First-principles data

HfMn2B4 (Immm) / r2SCAN / conventional cell volume: 129.1 Å³ / number of formula units Z: 2 / volume per atom: 9.220 Å³